Simulation summary

| compound | symmetry | functional | result |
|---|---|---|---|
| Mg3CrPt12 | P4/mmm, no. 123 | r²SCAN | magnitude of the Cr spin magnetic moment with spin-orbit coupling 3.05 Bohr magnetons |
| Tl2HgNpBr8 | P2/m | r2SCAN+U | magnitude of the Np spin magnetic moment with spin-orbit coupling 2.84 Bohr magnetons; total spin moment (SOC included) 2.88 μB per formula unit |
| Ce5AmP6 | C2/m, no. 12 | r2SCAN+rVV10 | magnitude of the Ce spin magnetic moment with spin-orbit coupling 0.76 Bohr magnetons; magnitude of the Am spin magnetic moment with spin-orbit coupling 5.90 Bohr magnetons |
| Tl2VCl4 | I4/mmm, no. 139 | r2SCAN+U+rVV10 | magnitude of the V spin magnetic moment with spin-orbit coupling 2.45 Bohr magnetons |
| Ra2CrH6 | Fm-3m, no. 225 | r²SCAN | magnitude of the Cr spin magnetic moment with spin-orbit coupling 2.01 Bohr magnetons; total spin moment (SOC included) 2.67 μB per formula unit |
| Eu4Ir8As7 | P21/m, no. 11 | r²SCAN | magnitude of the Eu spin magnetic moment with spin-orbit coupling 6.65 Bohr magnetons |